Computed values

Calculations on alpha-Co [P63/mmc, hexagonal] with PET-OMat-S (machine-learned potential) yield a unit cell volume of 21.58 Å³ and a number of atoms in the cell of 2. Calculations on NaNbO3 [P4mm] with SevenNet-0 (machine-learned potential) yield a unit cell volume (5 atoms) of 65.77 Å³.